crystal; space group; method; result
SrRhSn2; Cmcm; r²SCAN; "average QTAIM charge of Sr 1.36 e; average QTAIM charge of Rh -1.11 e; average QTAIM charge of Sn -0.13 e"
Sc2TiS4; C2/m; r²SCAN; "average QTAIM charge of Sc 1.82 e; average QTAIM charge of Ti 1.55 e; average QTAIM charge of S -1.30 e"
C10H10O6; P-1; r2SCAN+rVV10; "average QTAIM charge of C 0.52 e; average QTAIM charge of H 0.20 e; average QTAIM charge of O -1.21 e"
YbMg; Pm-3m; r²SCAN; "average QTAIM charge of Yb 0.83 e; average QTAIM charge of Mg -0.83 e"